r²SCAN predicts that a (111)-oriented Cr₄GeS₈ surface (space group F-43m, cubic) (Ge termination above 4 S and, on the other side, Cr termination above 4 S) has a mean surface energy of 0.54 J/m² and a mean tensile surface stress averaged over directions of 0.0 N/m.
r²SCAN predicts that a (100)-oriented Rh₂CrTe₄ surface (space group C2/m, monoclinic) (2 Te termination above 2 Rh and, on the other side, Cr termination above 2 Te) has a mean surface energy of 0.55 J/m² and a mean tensile surface stress averaged over directions of 0.8 N/m.